Sr6NiIr in C2/m; r2SCAN+rVV10; elastic constant (C11) 40.5 GPa; elastic constant (C12) 8.3 GPa; elastic constant (C13) 13.4 GPa; elastic constant (C22) 26.0 GPa; elastic constant (C23) 8.7 GPa; elastic constant (C33) 37.5 GPa
LiCu2BP2O8(OH)2 in C2/c; r2SCAN+U; energy above hull 8 meV/atom; density 3.53 g/cm³; vs expt.: LiCu2BP2O8(OH)2 (monoclinic): density = 3.528 g/cm³ (single crystal, X-ray density)
TaMoN2 in Pmm2, Pmm2 order with 17% unlike pairs; HSE06; density of states within about 0.4 eV of the Fermi level 0.287 states/eV per atom
L12 Cu3Al in Pm-3m; PBEsol; density of states within about 0.4 eV of the Fermi level 0.302 states/eV per atom
YTe contact to Si(110); r2SCAN; interface energy 0.56 J/m²
KGe3As3 in Pnma; r2SCAN+rVV10; hole mass (along c) 0.48 m_e; hole mass (along b) 0.68 m_e; hole mass (along a) 1.5 m_e
high-pressure clinoenstatite (MgSiO3) in C2/c, -2.25% biaxial strain in the (001) plane, other dimensions held; rigid-ion Morse (force field); energy relative to the unstrained cell 7.818 meV/atom; mean in-plane stress, positive in tension -5.396 GPa
Sr5C4S in Cm; r2SCAN+rVV10; volume 28 Å³/atom